DFT results

Formula; Symmetry; Case; Method; ΔE_f [eV atom⁻¹]
Mn3FeGe2; Amm2; no spin; r2SCAN+rVV10; 0.43
Na2AgRhBr6; R3, No. 146; -; r2SCAN+rVV10; -0.98